AlClH4Na2O4 [#129]; r2SCAN + SOC; bandgap (r2SCAN, SOC included): 5.36 eV
Ba3HfO15Ta4 [#7]; r2SCAN + SOC; bandgap (r2SCAN, SOC included): 2.86 eV
C12H11CuIN3S2 [#2]; r2SCAN + SOC; bandgap (r2SCAN, SOC included): 1.54 eV
NPZnZr [#166]; r2SCAN + SOC; bandgap (r2SCAN, SOC included): 0.16 eV
Ag6F4O [#9]; r2SCAN + SOC; bandgap (r2SCAN, SOC included): 0.26 eV
Cs2SeSn2Te2 [#12]; r2SCAN + SOC; bandgap (r2SCAN, SOC included): 0.35 eV
F12Ga3K2Li [#166]; r2SCAN + SOC; bandgap (r2SCAN, SOC included): 6.36 eV
Li8Ta2O9 [P-1]; r2SCAN + SOC; bandgap (r2SCAN, SOC included): 4.48 eV
Na2GeIr2S6 [C2/m]; r2SCAN + SOC; bandgap (r2SCAN, SOC included): 1.87 eV
Ca3F3S [#148]; r2SCAN + SOC; bandgap (r2SCAN, SOC included): 1.38 eV
rhombohedral pyrochlore La3O14Sb3Zn2; r2SCAN + SOC; bandgap (r2SCAN, SOC included): 2.95 eV
PoSeS [P21/m]; r2SCAN + SOC; bandgap (r2SCAN, SOC included): 0.13 eV